Calculated properties

## monoclinic HfSc2O5 (space group C2/c), temperature: 300
Boltzmann equation in r2SCAN results
avg. lattice thermal conductivity (LTC) at 300 K with the r2SCAN meta-GGA: 8 W m-1 K-1
lattice thermal conductivity along the least conductive direction at 300 K (BTE, r2SCAN): 7.06 W m-1 K-1
ratio of κ_L in the most conductive direction to that in the least conductive at 300 K (Boltzmann transport, r²SCAN): 1.35
mean relative phonon linewidth at 300 K (BTE, r2SCAN): 1.75 %
ratio of coherence conductivity κ_c to total lattice thermal conductivity κ_L at 300 K (BTE with the r2SCAN functional): 5.83 %

## hexagonal MoHfN2 (space group P-6m2), temperature: 300
Boltzmann equation in r2SCAN results
remark: without scattering by electrons; metallic, and in good metals electrons carry most of the heat; the lattice part leaves out scattering by electrons, so may be too high
avg. lattice thermal conductivity (LTC) at 300 K with the r2SCAN meta-GGA: 68.01 W m-1 K-1
lattice thermal conductivity along the least conductive direction at 300 K (BTE, r2SCAN): 33.12 W m-1 K-1
ratio of κ_L in the most conductive direction to that in the least conductive at 300 K (Boltzmann transport, r²SCAN): 2.58

## orthorhombic GeN (space group Cmc21), temperature: 300
Boltzmann equation in r2SCAN results
avg. lattice thermal conductivity (LTC) at 300 K with the r2SCAN meta-GGA: 42.0 W m-1 K-1
lattice thermal conductivity along the least conductive direction at 300 K (BTE, r2SCAN): 23.25 W m-1 K-1
ratio of κ_L in the most conductive direction to that in the least conductive at 300 K (Boltzmann transport, r²SCAN): 2.21
mean relative phonon linewidth at 300 K (BTE, r2SCAN): 0.39 %
ratio of coherence conductivity κ_c to total lattice thermal conductivity κ_L at 300 K (BTE with the r2SCAN functional): 0.30 %

## Zn4BeS5 (space group I-4), temperature: 300
Boltzmann equation in r2SCAN results
avg. lattice thermal conductivity (LTC) at 300 K with the r2SCAN meta-GGA: 17.93 W m-1 K-1
lattice thermal conductivity along the least conductive direction at 300 K (BTE, r2SCAN): 17.22 W m-1 K-1
ratio of κ_L in the most conductive direction to that in the least conductive at 300 K (Boltzmann transport, r²SCAN): 1.06
mean relative phonon linewidth at 300 K (BTE, r2SCAN): 0.91 %
ratio of coherence conductivity κ_c to total lattice thermal conductivity κ_L at 300 K (BTE with the r2SCAN functional): 0.62 %

## LuInO3 (space group Ibca), temperature: 300
Boltzmann equation in r2SCAN results
avg. lattice thermal conductivity (LTC) at 300 K with the r2SCAN meta-GGA: 10.35 W m-1 K-1
lattice thermal conductivity along the least conductive direction at 300 K (BTE, r2SCAN): 9.72 W m-1 K-1
ratio of κ_L in the most conductive direction to that in the least conductive at 300 K (Boltzmann transport, r²SCAN): 1.13
mean relative phonon linewidth at 300 K (BTE, r2SCAN): 1.75 %
ratio of coherence conductivity κ_c to total lattice thermal conductivity κ_L at 300 K (BTE with the r2SCAN functional): 6.26 %

## orthorhombic TiHf2O6 (space group Pbcn), temperature: 300
Boltzmann equation in r2SCAN results
avg. lattice thermal conductivity (LTC) at 300 K with the r2SCAN meta-GGA: 3.82 W m-1 K-1
lattice thermal conductivity along the least conductive direction at 300 K (BTE, r2SCAN): 2.61 W m-1 K-1
ratio of κ_L in the most conductive direction to that in the least conductive at 300 K (Boltzmann transport, r²SCAN): 1.71
mean relative phonon linewidth at 300 K (r2SCAN): 2.2 %
ratio of coherence conductivity κ_c to total lattice thermal conductivity κ_L at 300 K (BTE with the r2SCAN functional): 15.73 %

## trigonal Mg2SnCN4 (space group P-3m1), temperature: 300
Boltzmann equation in r2SCAN results
avg. lattice thermal conductivity (LTC) at 300 K with the r2SCAN meta-GGA: 12.5 W m-1 K-1
lattice thermal conductivity along the least conductive direction at 300 K (BTE, r2SCAN): 8.24 W m-1 K-1
ratio of κ_L in the most conductive direction to that in the least conductive at 300 K (Boltzmann transport, r²SCAN): 1.78
mean relative phonon linewidth at 300 K (BTE, r2SCAN): 1.85 %
ratio of coherence conductivity κ_c to total lattice thermal conductivity κ_L at 300 K (BTE with the r2SCAN functional): 2.35 %